Computed values

HfZr3O8 in I-42m, at 300 K; r2SCAN meta-GGA; phonon thermal conductivity (κph): 3.6 W/(m K); isotope-pure lattice thermal conductivity (LTC): 3.6 W/(m K); phonon thermal conductivity κph in grains of size 100 nm: 3.4 W/(m K); phononic thermal diffusivity: 1.3 mm²/s; heat capacity at constant volume (Cv): 2.79 MJ/(m³ K); heat-capacity-weighted anharmonic linewidth-to-frequency ratio in percent: 6.0
monoclinic CuMg2V2O8 in P2_1/c, monoclinic, T/K = 600; r2SCAN meta-GGA; phonon thermal conductivity along the a axis: 3.8 W/(m K); b-axis lattice thermal conductivity: 3.9 W/(m K); κ_lat (c axis): 3.2 W/(m K)
monoclinic MgSb2Se4 in C2/m, monoclinic, T/K = 600; r2SCAN+rVV10; phonon thermal conductivity (κph): 1.1 W/(m K); isotope-pure lattice thermal conductivity (LTC): 1.1 W/(m K); phonon thermal conductivity κph in grains of size 100 nm: 0.95 W/(m K); phononic thermal diffusivity: 0.77 mm²/s; heat capacity at constant volume (Cv): 1.45 MJ/(m³ K); heat-capacity-weighted anharmonic linewidth-to-frequency ratio in percent: 6.8
monoclinic BaAl2TeO6 in C2/c, monoclinic, T/K = 600; r2SCAN meta-GGA; phonon thermal conductivity (κph): 2.1 W/(m K); isotope-pure lattice thermal conductivity (LTC): 2.1 W/(m K); phonon thermal conductivity κph in grains of size 100 nm: 1.8 W/(m K); phononic thermal diffusivity: 0.81 mm²/s; heat capacity at constant volume (Cv): 2.53 MJ/(m³ K); heat-capacity-weighted anharmonic linewidth-to-frequency ratio in percent: 4.4
rhombohedral BTe in R-3m, rhombohedral, T/K = 600; r2SCAN+rVV10; phonon thermal conductivity (κph): 25 W/(m K); isotope-pure lattice thermal conductivity (LTC): 31 W/(m K); phonon thermal conductivity κph in grains of size 100 nm: 14 W/(m K); phononic thermal diffusivity: 14 mm²/s; heat capacity at constant volume (Cv): 1.84 MJ/(m³ K); heat-capacity-weighted anharmonic linewidth-to-frequency ratio in percent: 1.1
triclinic La4Co3MnO12 in P-1, triclinic, T/K = 300; r2SCAN+U; phonon thermal conductivity (κph): 3.9 W/(m K); isotope-pure lattice thermal conductivity (LTC): 3.9 W/(m K); phonon thermal conductivity κph in grains of size 100 nm: 3.0 W/(m K); phononic thermal diffusivity: 1.3 mm²/s; heat capacity at constant volume (Cv): 2.88 MJ/(m³ K); heat-capacity-weighted anharmonic linewidth-to-frequency ratio in percent: 2.7
Ba6TeS5 in C2/m, at 600 K; r2SCAN+rVV10; phonon thermal conductivity (κph): 1.6 W/(m K); isotope-pure lattice thermal conductivity (LTC): 1.6 W/(m K); phonon thermal conductivity κph in grains of size 100 nm: 1.1 W/(m K); phononic thermal diffusivity: 1.3 mm²/s; heat capacity at constant volume (Cv): 1.20 MJ/(m³ K); heat-capacity-weighted anharmonic linewidth-to-frequency ratio in percent: 6.7
orthorhombic Sr2Si2O5(OH)2·H2O in Fdd2, orthorhombic, T/K = 300; r2SCAN meta-GGA; phonon thermal conductivity along the a axis: 1.9 W/(m K); b-axis lattice thermal conductivity: 1.5 W/(m K); κ_lat (c axis): 1.8 W/(m K)
Sr2Sn3O8 in C2/m, at 300 K; r2SCAN meta-GGA; phonon thermal conductivity (κph): 9.4 W/(m K); isotope-pure lattice thermal conductivity (LTC): 9.5 W/(m K); phonon thermal conductivity κph in grains of size 100 nm: 5.2 W/(m K); phononic thermal diffusivity: 4.3 mm²/s; heat capacity at constant volume (Cv): 2.18 MJ/(m³ K); heat-capacity-weighted anharmonic linewidth-to-frequency ratio in percent: 1.4
rhombohedral Cu3Mg2SbO6 in R-3c, rhombohedral, T/K = 300; r2SCAN meta-GGA; phonon thermal conductivity (κph): 15 W/(m K); isotope-pure lattice thermal conductivity (LTC): 15 W/(m K); phonon thermal conductivity κph in grains of size 100 nm: 8.2 W/(m K); phononic thermal diffusivity: 5.7 mm²/s; heat capacity at constant volume (Cv): 2.66 MJ/(m³ K); heat-capacity-weighted anharmonic linewidth-to-frequency ratio in percent: 1.1
tetragonal Rh2UO6 in P4_2/mnm, tetragonal, T/K = 600; r2SCAN meta-GGA; phonon thermal conductivity along the a axis: 9.3 W/(m K); b-axis lattice thermal conductivity: 9.3 W/(m K); κ_lat (c axis): 10 W/(m K)
orthorhombic ZnGeAsP in I2_12_12_1, orthorhombic, T/K = 300; r2SCAN meta-GGA; phonon thermal conductivity (κph): 23 W/(m K); isotope-pure lattice thermal conductivity (LTC): 24 W/(m K); phonon thermal conductivity κph in grains of size 100 nm: 7.5 W/(m K); phononic thermal diffusivity: 13 mm²/s; heat capacity at constant volume (Cv): 1.77 MJ/(m³ K); heat-capacity-weighted anharmonic linewidth-to-frequency ratio in percent: 0.74